| Crystal | Theory | Remark | Result |
|---|---|---|---|
| tetragonal Hf2Si(101) grown on fcc Cu(100), lattice match 3 | r²SCAN+rVV10 | - | work of separation W_sep 3.42 J/m²; minimum interfacial distance 2.30 Å; CPD -1.12 eV |
| rhombohedral NiS(11-20) grown on orthorhombic PbZrO3(011) | r²SCAN+rVV10 | this method failed a lab check: work of separation | work of separation W_sep 0.849 J/m² |
| Fm-3m LiI(110) on Imma Zn2SnO4(010) [spinel (110)], fit 2 | r²SCAN+rVV10 | - | work of separation W_sep 1.17 J/m²; minimum interfacial distance 1.87 Å; interface dipole barrier 0.461 eV |
| I4/mmm In(001) on I4/mmm TiH2(112) | r²SCAN+rVV10 | - | work of separation W_sep 1.44 J/m²; minimum interfacial distance 2.33 Å; CPD 0.718 eV |
| R-3m RbLuO2(0001) on Fddd Ag2SeO4(001) | r²SCAN+rVV10 | - | work of separation W_sep 0.50 J/m²; minimum interfacial distance 2.97 Å |
| hexagonal NdGa2(0001) grown on tetragonal FePt(100) | r²SCAN+rVV10 | - | work of separation W_sep 4.23 J/m²; minimum interfacial distance 2.89 Å; CPD -1.17 eV |
| Pd(001) on top of Pt-terminated PtCoO2(0001) | r²SCAN+rVV10 | - | work of separation W_sep 4.73 J/m²; metal–substrate work of adhesion W_a (not exceeding 2σ_metal) 4.20 J/m²; equilibrium wetting angle θ_eq 0 °; interfacial separation 2.24 Å |
| P-3m1 Ni2In3(0001) on C2/m AlNbO4(20-1) | r²SCAN+rVV10 | this method failed a lab check: work of separation | work of separation W_sep 0.533 J/m² |
| orthorhombic P(010) grown on wurtz-stannite AgCd2GaS4(100) | r²SCAN+rVV10 | - | work of separation W_sep 0.26 J/m²; minimum interfacial distance 3.00 Å; interface dipole barrier -0.29 eV |
| orthorhombic NiGe(101) grown on M'-GdTaO4(010) | r²SCAN+rVV10 | this method failed a lab check: work of separation | work of separation W_sep 0.950 J/m² |
| cubic Xe(100) grown on cubic ScN(100) | r²SCAN+rVV10 | - | work of separation W_sep 0.202 J/m²; minimum interfacial distance 3.43 Å; interface dipole barrier -0.512 eV |
| orthorhombic BaCl2(100) grown on wolframite NiWO4(010) | r²SCAN+rVV10 | - | work of separation W_sep 0.68 J/m²; minimum interfacial distance 2.37 Å; interface dipole barrier -0.02 eV |
| rhombohedral Ga7Te10(01-12) grown on orthorhombic BaMgF4(010) | r²SCAN+rVV10 | - | work of separation W_sep 0.245 J/m²; minimum interfacial distance 2.00 Å; interface dipole barrier 0.824 eV |
| tetragonal Mn2Au(001) grown on cubic LaRh2(100) | r²SCAN+rVV10 | - | work of separation W_sep 3.37 J/m²; minimum interfacial distance 2.40 Å; CPD 0.02 eV |
| orthorhombic SrSi6N8(010) grown on monoclinic HfZrO4(001) [ferroelectric hafnia (100)] | r²SCAN+rVV10 | - | work of separation W_sep 2.47 J/m²; minimum interfacial distance 1.66 Å; interface dipole barrier 1.22 eV |
| Ag(001) on CoSi2(111) (fluorite structure) | r²SCAN+rVV10 | - | work of separation W_sep 2.35 J/m²; metal–substrate work of adhesion W_a (not exceeding 2σ_metal) 2.35 J/m²; equilibrium wetting angle θ_eq 36 °; interfacial separation 2.02 Å |
| (IO)2SO4 (2L) | r²SCAN+rVV10 | - | ideal work of separation 0.265 J/m²; interlayer sliding stiffness 21.1 GPa/nm; interlayer gap measured between outermost atom centers 2.21 Å |
| V(110) on top of baddeleyite-type ZrO2(−111) | r²SCAN+rVV10 | this method failed a lab check: a work of adhesion's change between two substrates | work of separation W_sep 2.62 J/m²; metal–substrate work of adhesion W_a (not exceeding 2σ_metal) 2.62 J/m²; equilibrium wetting angle θ_eq 96 ° |
| C15 YPt2(100) grown on tetragonal Pd4S(100) | r²SCAN+rVV10 | - | work of separation W_sep 3.53 J/m²; minimum interfacial distance 2.66 Å; CPD -0.41 eV |
| Pm-3m TbZn(111) on P63/mmc Zr(0001) | r²SCAN+rVV10 | - | work of separation W_sep 2.87 J/m²; minimum interfacial distance 2.79 Å; CPD -0.654 eV |
| cubic ZrRu(110) grown on bcc Ta(110) | r²SCAN+rVV10 | - | work of separation W_sep 5.38 J/m²; minimum interfacial distance 2.76 Å; CPD -0.699 eV |
| cubic NaCl(100) grown on brownmillerite Ba2In2O5(100) | r²SCAN+rVV10 | - | work of separation W_sep 0.45 J/m²; minimum interfacial distance 2.24 Å; interface dipole barrier 0.77 eV |
| Ag(111) on top of TaN-terminated Ta2N(11−21) | r²SCAN+rVV10 | - | work of separation W_sep 2.52 J/m²; metal–substrate work of adhesion W_a (not exceeding 2σ_metal) 2.48 J/m²; equilibrium wetting angle θ_eq 0 °; interfacial separation 2.37 Å |
| Fm-3m CeO2(111) on R3m MoS2(0001) | r²SCAN+rVV10 | - | work of separation W_sep 0.347 J/m²; minimum interfacial distance 2.98 Å; interface dipole barrier -0.0485 eV |